Computed values

| compound | symmetry | theory | distance to the convex hull [meV atom⁻¹] | cohesive energy (E_coh) [eV/atom] | electronic density of states at the Fermi level N(EF) [per eV per atom] | bare electronic specific heat coefficient γ [mJ/(mol K²)] | density ρ [g/cm³] |
|---|---|---|---|---|---|---|---|
| SrCuGa2 | R-3m | r²SCAN | 67 | 3.23 | 0.49 | 4.64 | 5.52 |
| SrCa4La | P4/mmm | r²SCAN | 44 | 2.30 | 0.92 | 13.08 | 2.39 |